Calculated properties

r2SCAN+rVV10 with HSE06 band edges predicts that F_O in orthorhombic Ba2OSe (space group #31) (remark: further charges may be stable) has a transition level above valence band (+1/0) of 2.88 eV and a transition level below conduction band (+1/0) of 0.02 eV.
DD-RSH-CAM gives Zr_Sc in trigonal In2Sc4O9 (space group #165) (site 4d at 1/3 2/3 0.02) a transition level above valence band (+1/-1) of 5.93 eV and a transition level below conduction band (+1/-1) of 0.58 eV.
r2SCAN+rVV10 with HSE06 band edges gives Mg on Cu's site in Cu2MoS4 (space group P-42m) (remark: further charges may be stable) a transition level above valence band (+1/0) of 0.89 eV and a transition level below conduction band (+1/0) of 0.94 eV.
hybrid DFT (HSE06) predicts that Cr on Te's site in Tl2TeO3 (space group P21/c) has a transition level above valence band (+2/+1) of 0.95 eV, a transition level below conduction band (+2/+1) of 2.14 eV, a transition level above valence band (-1/-2) of 2.25 eV and a transition level below conduction band (-1/-2) of 0.85 eV.
DFT (r2SCAN) predicts that Bi on Si's site in amorphous Si4O5N2 (mean over sites) (remark: the same calculation in HSE06 failed its lab check in oxides; a learned potential made the glass) has a transition level above valence band (+1/0) of 0.03 eV, a transition level above valence band (0/-1) of 0.95 eV and a transition level above valence band (-1/-2) of 4.25 eV.
r2SCAN with HSE06 band edges predicts that Na_Sr in cubic LiSr2CN2Br3 (space group #227) (remark: further charges may be stable) has a transition level above valence band (0/-1) of 1.28 eV and a transition level below conduction band (0/-1) of 3.94 eV.
DFT (r2SCAN) gives the H_i–As_Ge center in argutite (GeO2) a transition level above valence band (+2/0) of 2.07 eV.
DFT (r2SCAN) gives the W_In–Sn_In center in monoclinic ZnGaInO4 (space group #10) (an ordered alloy) (remark: at or just beyond a band edge in HSE06) a transition level above valence band (+2/+1) of 2.08 eV.